Simulation summary

r2SCAN predicts that cesium sodium mercury fluoride (CsNaHgF6) (space group P312, No. 149) has a net spin moment of 0.00 Bohr magnetons per atom.
r2SCAN+U gives calcium magnesium manganese fluoride (CaMgMnF6) (space group P-31c, No. 163) a net spin moment of 0.00 Bohr magnetons per atom.
r2SCAN gives copper iron selenide (CuFeSe2) (space group P-42m, No. 111) a net spin moment of 0.00 Bohr magnetons per atom.
r2SCAN gives nickel rhodium boride (NiRhB) (space group Fdd2, No. 43) a net spin moment of 0.00 Bohr magnetons per atom.
r2SCAN predicts that HfTa4Fe5 (space group P4/mmm) has a net spin moment of 0.41 Bohr magnetons per atom.
optB88-vdW gives the (001) face of Mg2CuAs2O8 (space group P-1, No. 2) (18.6 Å film) a net spin moment of 0.08 Bohr magnetons per atom.
r2SCAN predicts that Cs3HSe2O8 (space group C2/m) has a net spin moment of 0.00 Bohr magnetons per atom.
HSE06 predicts that calcium titanium oxide (CaTiO3) (space group R-3c, No. 167) has a net spin moment of 0.00 Bohr magnetons per atom.
r2SCAN predicts that hafnium chromium arsenide (HfCrAs) (space group P-62m, No. 189) has a net spin moment of 0.83 Bohr magnetons per atom.
LDA gives the (010) face of Cr2Ag2SbS6 (space group C2/m, No. 12) (10.7 Å film) a net spin moment of 0.45 Bohr magnetons per atom.
r2SCAN predicts that Sc6CuIn5 intermetallic (space group Cmmm, No. 65) has a net spin moment of 0.00 Bohr magnetons per atom.
r2SCAN gives Ti3VCo2 (space group P4/mmm) a net spin moment of 0.08 Bohr magnetons per atom.
r2SCAN+U gives Ra2CoF6 (space group I4/mmm) a net spin moment of 0.00 Bohr magnetons per atom.
r2SCAN+U gives Ra2LaCu2TaO8 (space group P4/mmm, No. 123) a net spin moment of 0.00 Bohr magnetons per atom.
r2SCAN+rVV10 gives cesium silver americium telluride (CsAgAmTe3) (space group Cmcm, No. 63) a net spin moment of 0.00 Bohr magnetons per atom.
r2SCAN predicts that Ti4NbIn3 intermetallic (space group I4/mmm, No. 139) has a net spin moment of 0.00 Bohr magnetons per atom.
r2SCAN predicts that Sc2Ti3Zn2 (space group R3m) has a net spin moment of 0.02 Bohr magnetons per atom.
r2SCAN gives NiPt3Zn intermetallic (space group C2/m, No. 12) a net spin moment of 0.23 Bohr magnetons per atom.
DD-RSH-CAM predicts that lithium magnesium iron oxide (LiMgFeO3) (space group Imm2, No. 44) (+1.5% uniaxial strain along [001]) has a net spin moment of 0.00 Bohr magnetons per atom.
r2SCAN gives Sc12MgFe6 intermetallic (space group Im-3, No. 204) a net spin moment of 0.39 Bohr magnetons per atom.
r2SCAN+U predicts that cadmium manganese oxide (Cd2Mn3O8) (space group C2/m, No. 12) has a net spin moment of 0.69 Bohr magnetons per atom.
r2SCAN predicts that Cd2OTe (space group I-42d, No. 122) has a net spin moment of 0.00 Bohr magnetons per atom.
r2SCAN gives Li2Rh intermetallic (space group Fm-3m, No. 225) a net spin moment of 0.00 Bohr magnetons per atom.
r2SCAN+rVV10 predicts that Pt2Zn3Sn2 intermetallic (space group P6_3/mmc, No. 194) has a net spin moment of 0.00 Bohr magnetons per atom.